First-principles data

r2SCAN meta-GGA gives Au2ZnGa3 intermetallic (P42/mcm, tetragonal) a ΔH_f of -0.21 eV atom⁻¹.
r2SCAN meta-GGA predicts that Ta3WB4 (Pm) has a ΔH_f of -0.76 eV atom⁻¹.
r2SCAN meta-GGA gives KLiZnO2 (potassium lithium zinc oxide) (C2/m, monoclinic) a largest principal value of the r2SCAN BTE lattice thermal conductivity tensor at 300 K of 6.26 W m-1 K-1.
PBE0-1/3 predicts that Ga3Se2S (P3m1, trigonal) (at 4 GPa) has a theoretical smallest direct gap of 3.170 eV.
r2SCAN+rVV10 gives a-SiO2-Al2O3-CaO (19 mol% Al2O3 and 6 mol% CaO, balance SiO2) (remark: a learned potential made the glass; this method failed its lab check; its conductivities tend to be low) an Allen-Feldman thermal conductivity at 600 K of 1.09 W m-1 K-1.
r2SCAN meta-GGA gives Ni3Rh2Te8 (nickel rhodium telluride) (C2/m, monoclinic) a Fermi-level DOS projected onto Ni 3d orbitals (per eV per Ni atom) of 0.60, a Fermi-level DOS projected onto Rh 4d orbitals (per eV per Rh atom) of 0.55, a Fermi-level DOS projected onto Te 5s orbitals (per eV per Te atom) of 0.042 and a Fermi-level DOS projected onto Te 5p orbitals (per eV per Te atom) of 0.43.
r2SCAN+U predicts that MgMnO3 ilmenite has a Mn–O nearest-neighbor distance of 1.90 Å and a Mg–O nearest-neighbor distance of 2.01 Å.
r2SCAN meta-GGA predicts that ErBO3 (C2/c, monoclinic) (absolute temperature 300 K) has a frequency ω at which the normalized cumulative κ_L reaches 50% of 54 cm⁻¹ and a frequency ω at which the normalized cumulative κ_L reaches 90% of 133 cm⁻¹.
HSE06 with spin–orbit coupling gives electrons in Zn2TeS (Cm, monoclinic) a maximum power factor divided by relaxation time at 300 K of 1.6 ×10¹⁰ W/(m K² s), a maximum power factor divided by relaxation time at 600 K of 5.3 ×10¹⁰ W/(m K² s) and a maximum power factor divided by relaxation time at 900 K of 13 ×10¹⁰ W/(m K² s).
r2SCAN meta-GGA gives HfMoAs4 (hafnium molybdenum arsenide) (Cm, monoclinic) a per-atom electron population of the occupied As(4p) states of 3.4 and an occupied As 4p band center relative to the Fermi level of -3.49 eV.
r2SCAN meta-GGA gives Mg2TiAlB8 (Pmmm) a theoretical VBM–CBM gap of 0.00 eV.
PET-OMat-S (machine-learned potential) gives K2VI3F (Immm) (remark: without LO-TO splitting) a maximum zone-center phonon frequency (no LO-TO splitting) of 350 cm⁻¹.
HSE06 hybrid DFT gives InRhIrO6 (P-31c) a theoretical energy gap for one spin direction of 3.19 eV.
r2SCAN+U gives Pu2HCl8 (P-1, triclinic) a magnetic moment per atom of 0.82 μ_B/atom.
r2SCAN+U gives BaFeSi4O10 (P21212, orthorhombic) a stiffness coefficient c11 of 105 GPa, a stiffness coefficient c12 of 22.7 GPa, a stiffness coefficient c13 of 26.2 GPa, a stiffness coefficient c22 of 161 GPa, a stiffness coefficient c23 of 42.4 GPa and a stiffness coefficient c33 of 82.0 GPa.
r2SCAN+rVV10 predicts that C12H16AuNS (P-1, triclinic) has a stiffness coefficient c45 of -1.6 GPa, a stiffness coefficient c46 of -0.8 GPa and a stiffness coefficient c56 of 0.0 GPa.
r2SCAN+rVV10 gives amorphous Si57C31N12 at 2.736 g/cm³ (remark: a learned potential made the glass; this method failed its lab check; its conductivities tend to be low) an Allen-Feldman thermal conductivity at 100 K of 0.476 W m-1 K-1, an Allen-Feldman thermal conductivity at 150 K of 0.734 W m-1 K-1, an Allen-Feldman thermal conductivity at 200 K of 0.911 W m-1 K-1, an Allen-Feldman thermal conductivity at 250 K of 1.03 W m-1 K-1, an Allen-Feldman thermal conductivity at 400 K of 1.21 W m-1 K-1 and an Allen-Feldman thermal conductivity at 500 K of 1.27 W m-1 K-1.
r2SCAN+rVV10 predicts that C34H26Co2N8O10 (P-1, triclinic) has a ΔH_f of -0.26 eV atom⁻¹.
r2SCAN with spin–orbit coupling predicts that holes in spinel-type HgAl2Se4 (remark: The undoped crystal's own electrons and holes change the coefficient by 10 μV/K or more up to 10¹⁸ per cm³ at 900 K, and the second set's often at heavier doping and lower temperature too. Those values hang on the gap, and on giving electrons and holes the same relaxation time. r2SCAN usually makes a gap too narrow. HSE06 gives these bands a gap of 1.27 eV) has a Seebeck coefficient α for a doping density of 1e+18/cm³ at 300 K of 588 uV/K, a Seebeck coefficient α for a doping density of 1e+19/cm³ at 300 K of 392 uV/K, a Seebeck coefficient α for a doping density of 1e+20/cm³ at 300 K of 214 uV/K and a Seebeck coefficient α for a doping density of 1e+21/cm³ at 300 K of 75 uV/K.
DFT (PBEsol) gives BaAgGe (P4/nmm) a ΔH_f of -0.39 eV atom⁻¹.
PET-OMat-S (machine-learned potential) predicts that Hg3SSeTe (Imm2, orthorhombic) has a polycrystalline shear modulus in the Voigt-Reuss-Hill approximation of 14.14 GPa, an E_VRH of 37.98 GPa, a Poisson's ratio from the Hill-averaged bulk and shear moduli of 0.343, a speed of sound (longitudinal, polycrystalline) of 2.829 km s⁻¹, a polycrystalline transverse sound velocity of 1.383 km s⁻¹ and a Θ_D (elastic) of 146.5 K.
r2SCAN meta-GGA predicts that La3Rh2 (P-3m1) has a Fermi-level DOS projected onto La 5d orbitals (per eV per La atom) of 0.86, a Fermi-level DOS projected onto La 4f orbitals (per eV per La atom) of 0.074 and a Fermi-level DOS projected onto Rh 4d orbitals (per eV per Rh atom) of 0.14.
r2SCAN meta-GGA gives Zr6RhIn intermetallic (R-3, rhombohedral) a ΔH_f of -0.30 eV atom⁻¹.
DFT (PBEsol) predicts that Mg2Pb2SSe3 (P3m1, trigonal) (remark: without LO-TO splitting) has a maximum zone-center phonon frequency (no LO-TO splitting) of 320 cm⁻¹.
r2SCAN with the coupling to phonons gives Sc6O5N (C2/m, monoclinic) (spin-orbit: if heavy) an electronic heat capacity coefficient calculated with r2SCAN, after any correction for spin-orbit interaction of 14.04 mJ/(mol K²).
r2SCAN+rVV10 gives Ba4OCl6 (P63mc, hexagonal) a barrier height for polarisation switching, upper bound of 63.9 meV/atom, an upper bound on the polar well depth of 63.9 meV/atom and an energy of the nonpolar reference structure relative to the polar phase of 63.9 meV/atom.
r2SCAN+rVV10 with HSE06 band edges gives CaO(100) (Fm-3m) deposited on GaGeTe(0001) (R-3m) a valence band offset of the film with respect to the substrate of -0.846 eV and a conduction band offset of the film with respect to the substrate of 3.66 eV.
PET-OMat-S (machine-learned potential) predicts that AgPbInS3 (silver lead indium sulfide) (Cm, monoclinic) has a lowest zone-centre optic mode frequency (negative when imaginary) of 31.21 cm⁻¹.
r2SCAN meta-GGA gives Ba2CuAu2 intermetallic (C2/m, monoclinic) a Fermi-level DOS projected onto Ba 5d orbitals (per eV per Ba atom) of 0.79, a Fermi-level DOS projected onto Cu 3d orbitals (per eV per Cu atom) of 0.064 and a Fermi-level DOS projected onto Au 5d orbitals (per eV per Au atom) of 0.044.
r2SCAN meta-GGA gives Ti2IrAl3 intermetallic (P63/mmc, hexagonal) an Al quadrupolar coupling constant C_Q (absolute value) of 4.87 MHz and a frequency of the uppermost Al NQR line of 1.34 MHz.
r2SCAN meta-GGA gives RaAu2(SO4)4 (C2/m, monoclinic) a ΔH_f of -1.36 eV atom⁻¹.
r2SCAN meta-GGA predicts that NaIn(SeO4)2 (C2/m, monoclinic) has a hull distance of 0.0 meV/atom, a cohesive energy E_c of 3.78 eV atom⁻¹ and a crystallographic density D_x of 4.12 g/cm3.